Calculated properties

RbLiPuBr5 (space group C2/c) by r2SCAN+U → unsigned quadrupole coupling constant (QCC) of Li 0.023 MHz, Li NQR frequency ν_NQR (highest line) 0.013 MHz